Compound  Space group  Functional  Remark  Bulk modulus [GPa]
rhombohedral PbMgSSe  No. 160  DFT (PBEsol)  -  63
monoclinic HfNbMo2N4  No. 10  PET-MAD-S 1.6 (machine-learned potential)  -  278
cubic Cd4TeSe3  No. 215  r2SCAN+rVV10  -  51
tetragonal YZr4N4  No. 87  r2SCAN+rVV10  -  203
tetragonal Fe13Ir3  No. 123  DFT (r2SCAN)  -  206
monoclinic Au2HgGeS2Te2  No. 5  MACE-MPA-0 (machine-learned potential)  doubtful: it relaxed to a cell whose proportions differ from the given one's by over 8%  23
1T-hafnium(IV) telluride  -  r2SCAN+D4  -  24
orthorhombic HfPtCu  No. 63  DFT (r2SCAN)  -  183
Cu2InAlSe3S  P1  DFT (r2SCAN)  -  69
inverse Heusler Fe2CoSi  F-43m  DFT (r2SCAN)  -  218
Al2InGa2As5  Cm  PET-OMAD-S (machine-learned potential)  -  62
C6H12N2O7P2  P-1  r2SCAN+rVV10  -  29